Calculated properties

crystal, symmetry, functional, result
Ba3AgO4F, "C2/m, monoclinic", r2SCAN+rVV10, volume of the conventional unit cell 338.2 Å³; number of atoms in the cell 18
Ca2Cu2Te3, "C2/m, monoclinic", r²SCAN, unit-cell volume (154 atoms) 4123 Å³